Simulation summary

When In3 La2 S6 Y1 in C2/m is calculated with GGA-PBEsol, the cell volume V (24 atoms) is 637.3 Å³ and the volume per atom is 26.55 Å³. When Mg7 O8 Zn1 in P2/m is calculated with PET-OMat-S (machine-learned potential), the cell volume V is 155.4 Å³ and the number of formula units Z is 1. When beta-SnS in Cmcm is calculated with rev-vdW-DF2, the cell volume V is 193.0 Å³, the number of formula units Z is 4 and the volume per atom is 24.12 Å³. We ran SOGGA on Cd2GeSiP4 in I-4 and found that its cell volume V (16 atoms) is 340.9 Å³ and its volume per atom is 21.31 Å³. We ran r2SCAN+rVV10 on Cl2 Tl1 in I4/mcm and found that its cell volume V is 730.8 Å³ and its number of formula units Z is 8. We ran r2SCAN+SOC on SrZnCu2As2 in P-3m1 and found that its cell volume V (Z = 1) is 109.7 Å³ and its volume per atom is 18.28 Å³. We ran r²SCAN on ZnP2Cl in P21/c and found that its cell volume V (Z = 4) is 351.5 Å³ and its volume per atom is 21.97 Å³. When Cs1 Fe1 Ge1 K1 Te4 in I222 is calculated with PET-OMat-S (machine-learned potential), the cell volume V is 593.0 Å³ and the number of atoms in the cell is 16. When Cu2 La1 Lu1 O4 in P-3m1 is calculated with GAM, the cell volume V (Z = 1) is 137.6 Å³. We ran r2SCAN+rVV10 on BaSO3 (barium sulfite) in P2_1/m and found that its cell volume V is 160.2 Å³ and its number of atoms in the cell is 10. We ran GGA-PBEsol on Ru6 Sc5 Zr1 in Immm and found that its cell volume V is 384.6 Å³ and its number of formula units Z is 2. We ran r²SCAN on F3 Pb1 Tl1 in R3c and found that its cell volume V (hexagonal axes, Z = 6) is 593.7 Å³. We ran PET-OMat-S (machine-learned potential) on Ti4Mo in I4/m and found that its cell volume V is 169.0 Å³ and its number of formula units Z is 2. When Rb2KAlAs2 in Ibam is calculated with r2SCAN+rVV10, the cell volume V is 766.1 Å³ and the number of atoms in the cell is 24. When Bi4 Pd3 Zr3 in I-43d is calculated with r2SCAN+rVV10, the cell volume V is 879.2 Å³, the number of atoms in the cell is 40 and the volume per atom is 21.98 Å³. When Cu1 Rh4 in I4/m is calculated with MACE-MPA-0 (machine-learned potential), the cell volume V (Z = 2) is 136.8 Å³. We ran r2SCAN+SOC on As1 Cd1 Sb1 Sn1 in I2_12_12_1 and found that its cell volume V (Z = 4) is 505.0 Å³. When Br2 Cs1 In1 in R-3m is calculated with mBEEF, the cell volume V (hexagonal axes, 12 atoms) is 531.1 Å³ and the volume per atom is 44.26 Å³. When Co2 Fe5 Pt1 in R3m is calculated with HSE, the cell volume V (hexagonal axes, 24 atoms) is 304.3 Å³ and the volume per atom is 12.68 Å³. We ran r²SCAN on Pt2VAl in P4/mmm and found that its cell volume V (Z = 1) is 57.80 Å³ and its volume per atom is 14.45 Å³. We ran optB88-vdW on Cl1 Cs2 O6 Sc1 in Fm-3m and found that its cell volume V is 583.0 Å³ and its number of formula units Z is 4. We ran PET-OMat-S (machine-learned potential) on Ge1 V1 Zr1 in P4/nmm and found that its cell volume V (6 atoms) is 102.1 Å³ and its volume per atom is 17.02 Å³. When Hf1 Se4 Zr1 in C2/c is calculated with r2SCAN+rVV10, the cell volume V (120 atoms) is 3203 Å³. When Bi1 Br5 Sr4 in C2/m is calculated with r²SCAN, the cell volume V is 781.9 Å³ and the number of atoms in the cell is 20.